Simulation summary

* BaInPbH (space group P3m1): r²SCAN+rVV10 unit cell volume 108.2 Å³, number of atoms in the cell 4
* C₂₆H₈Br₂F₁₄N₂O₄ (space group No. 2): HSE06+D3 cell volume (56 atoms) 651.9 Å³, volume per atom 11.64 Å³
* NaCaNi₂O₄ (space group No. 10): r²SCAN conventional cell volume (8 atoms) 83.12 Å³
* Cs2PdIrO4 (space group C2/m): r²SCAN cell volume 366.4 Å³, number of atoms in the cell 16
* inverse spinel Mg2SnO4 (space group Imma): GGA-PBEsol conventional cell volume 325.2 Å³, number of formula units Z 4
* LiMoAs₂O₇ (space group No. 5): r²SCAN unit-cell volume 273.2 Å³, number of formula units Z 2
* PtCu (space group C2): WC cell volume V 215.3 Å³, number of atoms in the cell 16, volume per atom 13.46 Å³
* NbNiSi₂ (space group No. 129): MACE-MPA-0 (machine-learned potential) volume of the unit cell (Z = 2) 112.3 Å³, volume per atom 14.04 Å³
* Rb₂GeBr₄ (space group No. 139): r²SCAN volume of the conventional unit cell (14 atoms) 518.6 Å³
* YMoB₄ (space group No. 55): HSE unit-cell volume (24 atoms) 251.0 Å³
* Cs₂Cu₂SnO₄ (space group No. 15): r²SCAN volume of the conventional unit cell (36 atoms) 851.0 Å³
* Sr2HfRuO6 (space group P4/mmm): SevenNet-0 (machine-learned potential) unit cell volume 134.5 Å³, number of formula units Z 1
* Zn₂SeTe (space group No. 156): PBE+D3(BJ) unit cell volume 101.2 Å³, number of formula units Z 1, volume per atom 25.29 Å³
* In₃Sn (space group No. 139): GGA-PBEsol conventional cell volume 206.9 Å³, number of atoms in the cell 8
* K₂SrPbI₆ (space group No. 225): r²SCAN conventional cell volume (Z = 4) 2073 Å³, volume per atom 51.84 Å³
* monoclinic silver carbonate: GGA-PBEsol cell volume 148.2 Å³, number of atoms in the cell 12, volume per atom 12.35 Å³